francium lithium magnesium sulfide FrLiMgS2 (space group I-4m2) / r2SCAN+rVV10 / energy above hull: 0.0 meV/atom / density: 4.22 g/cm³ / formation energy with spin-orbit coupling: -1.592 eV/atom
Al10Si2O19 (space group Pm), electrons / HSE06 with spin–orbit coupling / Seebeck coefficient at 900 K (doping 1e+18 per cm³): -560 μV/K / Seebeck coefficient at 900 K (doping 1e+19 per cm³): -362 μV/K / Seebeck coefficient at 900 K (doping 1e+20 per cm³): -170 μV/K
amorphous silicon barium germanium oxide (Si0.88Ba0.06Ge0.06O1.94) / r²SCAN (remark: a learned potential made the glass) / static dielectric constant: 4.67
wurtzite AlN (space group P63mc), Be on Al's site next to Be on Al's site / PBE0 (remark: the host may rearrange around Be_Al–Be_Al(+1)) / metastable transition level above valence band (+1/0): 1.27 eV
intermetallic LaSc2Au4Zn (space group R-3m) / r²SCAN / interband ε2 (0.5 eV): 76 / interband ε2 (0.75 eV): 60 / interband ε2 (1 eV): 55 / interband ε2 (1.25 eV): 41 / interband ε2 (1.5 eV): 23 / interband ε2 (2 eV): 9.6
WO(P2O7) (space group C2/m), at 300 K / r2SCAN+rVV10 / lattice thermal conductivity (a): 1.6 W/(m K) / lattice thermal conductivity (b): 7.3 W/(m K) / lattice thermal conductivity (c): 5.5 W/(m K)
rubidium thallium tantalum iodide RbTl2TaI8 (space group P2/m) / r2SCAN+rVV10 / nearest neighbours (Ta–I): 2.73 Å / nearest neighbours (Tl–I): 3.24 Å / nearest neighbours (Rb–I): 3.70 Å
cubic ZrO2 (space group Fm-3m) / HSE / theoretical band gap: 5.00 eV [experiment: band gap 5.8 eV (cubic fluorite, indirect)]